Computed values

Ba2TiSTe2Se [Immm, #71]; MS-PBEl; formation energy -1.60 eV/atom
film of Fm-3m Al (100) on F-43m TmNiSb (100); r²SCAN+rVV10 (remark: this method failed a lab check: work of separation); work of separation 2.34 J/m²
Na2UO4 [P2/m, #10]; r²SCAN+rVV10; bulk modulus 37 GPa
amorphous boron-carbon-nitrogen (66 at.% B, 8 at.% C and 26 at.% N, density 3.087 g/cm³); r²SCAN+rVV10 (remark: a learned potential made the glass; the glass is under strong stress; this method failed its lab check; its conductivities tend to be low); Allen-Feldman thermal conductivity (100 K) 0.490 W/(m K); Allen-Feldman thermal conductivity (150 K) 0.967 W/(m K); Allen-Feldman thermal conductivity (200 K) 1.45 W/(m K); Allen-Feldman thermal conductivity (250 K) 1.87 W/(m K); Allen-Feldman thermal conductivity (400 K) 2.73 W/(m K); Allen-Feldman thermal conductivity (500 K) 3.06 W/(m K)
Cs2GeCl4Br2 [I4/mmm]; AM05; calculated smallest direct gap 1.419 eV
MgFe4Rh5 [P4/mmm]; DFT-r2SCAN; mean Bader basin volume (Mg) 5.2 Å³; mean Bader basin volume (Fe) 10.3 Å³; mean Bader basin volume (Rh) 18.1 Å³
Sc2Ag2In [P4/mbm, #127]; DFT-r2SCAN; states at the Fermi level 0.63 per eV per atom
Ba3Pt8Tl [R3m, #160], neutral Ba vacancy; DFT-PBEsol; change of the net moment by a vacancy 0.00 μB